Simulation summary

LaYTiO5 (P21/c) by r2SCAN → unit cell volume 464.3 Å³, number of atoms in the cell 32
MgCd2S3 (P-3m1) by r2SCAN → unit cell volume 116.6 Å³, number of atoms in the cell 6, volume per atom 19.44 Å³
silver monoiodide (AgI) (P-3m1) by r²SCAN+D3(BJ) → cell volume (Z = 2) 128.3 Å³, volume per atom 32.09 Å³
Ba<sub>2</sub>CuO<sub>3</sub> (Immm) by PBEsol → cell volume 202.7 Å³, number of formula units Z 2
CoAgSb<sub>6</sub> (R-3) by r2SCAN → unit cell volume (hexagonal axes, 24 atoms) 593.8 Å³
ZnGa<sub>2</sub>GeO<sub>6</sub> (P-3m1) by rev-vdW-DF2 → unit cell volume (Z = 1) 113.3 Å³, volume per atom 11.33 Å³
cubic strontium tin oxide (Pm-3m) by rigid-ion Morse (force field) → cell volume (5 atoms) 67.32 Å³
MgZnHg<sub>2</sub>S<sub>4</sub> (I-42m) by PET-OMAD-S (machine-learned potential) → volume of the unit cell 366.5 Å³, number of formula units Z 2
Ca<sub>2</sub>Ir<sub>2</sub>RuAu (C2/m) by HSE06 → unit cell volume 219.9 Å³, number of atoms in the cell 12
CaY4Ge4Te (Pmmn) by r2SCAN → unit cell volume (Z = 2) 489.6 Å³
Sc8AsP3S4 (R-3m) by HSE06 → cell volume (hexagonal axes, Z = 3) 879.6 Å³, volume per atom 18.32 Å³
Ba2AuIrO6 (I4/m) by r2SCAN → unit cell volume (20 atoms) 289.0 Å³, volume per atom 14.45 Å³
Sr<sub>5</sub>Ga (P4/mmm) by MACE-MPA-0 (machine-learned potential) → volume of the unit cell 271.0 Å³, number of atoms in the cell 6
LaPdZn<sub>2</sub> (R3m) by SevenNet-l3i5 (machine-learned potential) → volume of the conventional unit cell (hexagonal axes) 254.1 Å³, number of formula units Z 3
Y<sub>2</sub>Ge<sub>2</sub>N<sub>4</sub>Se (P-3) by r²SCAN+rVV10 → volume of the conventional unit cell (Z = 3) 433.1 Å³
Ga5N2P2As (R3m) by r2SCAN → cell volume (hexagonal axes) 510.3 Å³, number of formula units Z 3, volume per atom 17.01 Å³
Cr3Si-type Nb<sub>3</sub>Sb by PBEsol → volume of the conventional unit cell (Z = 2) 143.6 Å³
ScInTe3 (R3m) by optB86b-vdW → unit-cell volume (hexagonal axes) 491.8 Å³, number of atoms in the cell 15, volume per atom 32.79 Å³
ordered CuGaS<sub>1.5</sub>Se<sub>0.5</sub> (Cm) by rVV10 → unit cell volume (16 atoms) 316.0 Å³, volume per atom 19.75 Å³
TaMoV2GeSi (Pm) by r2SCAN → cell volume (Z = 2) 174.0 Å³
Tl<sub>2</sub>BiSbTe<sub>4</sub> (C2/m) by PBEsol → conventional cell volume (Z = 2) 528.8 Å³, volume per atom 33.05 Å³
2H-copper aluminum dioxide (P6<sub>3</sub>/mmc) by CHGNet 0.3.0 (machine-learned potential) → unit cell volume 81.68 Å³, number of formula units Z 2
Hf2N2S (Immm) by r2SCAN → conventional cell volume 164.4 Å³, number of formula units Z 2
BaSr<sub>2</sub>Mg<sub>3</sub>O<sub>6</sub> (C2) by HSE06 → unit cell volume (Z = 2) 379.2 Å³
Hf<sub>2</sub>Zr<sub>2</sub>O (C2/m) by r2SCAN → volume of the conventional unit cell 187.4 Å³, number of atoms in the cell 10
C<sub>2</sub>HgN<sub>2</sub>O<sub>2</sub> (Cmce) by vdW-DF-cx → volume of the conventional unit cell (28 atoms) 417.2 Å³, volume per atom 14.90 Å³
Sr<sub>3</sub>Cr<sub>2</sub>MoO<sub>9</sub> (P6<sub>3</sub>/mmc) by PBE+U → volume of the unit cell 381.9 Å³, number of formula units Z 2
W<sub>3</sub>Li<sub>2</sub> (I4/mmm) by PBEsol → cell volume V (Z = 2) 155.4 Å³
AlGaTe<sub>3</sub> (Cmc2<sub>1</sub>) by rVV10 → unit cell volume 607.9 Å³, number of atoms in the cell 20, volume per atom 30.40 Å³
Ni<sub>3</sub>In<sub>2</sub>Bi (P-6m2) by optB88-vdW → conventional cell volume 111.4 Å³, number of formula units Z 1
PrGaSe<sub>2</sub> (Pm) by MACE-MPA-0 (machine-learned potential) → conventional cell volume 98.92 Å³, number of formula units Z 1, volume per atom 24.73 Å³
ZrSn<sub>2</sub>Te<sub>4</sub> (Pbam) by r²SCAN+rVV10 → volume of the conventional unit cell (Z = 2) 476.8 Å³, volume per atom 34.06 Å³